First-principles data

compound, space group, case, functional, result
Ba2CaSi4P6, P21/m, non-spin-polarized, r2SCAN meta-GGA, shear modulus 30.4 GPa; Young's modulus 76.7 GPa
SrNi2GeAs, I4mm, -, r2SCAN meta-GGA, shear modulus 38.8 GPa; Young's modulus 99.1 GPa; Poisson ratio 0.28; density 6.61 g/cm³; hydrostatic bulk modulus 69.5 GPa; universal anisotropy index 0.80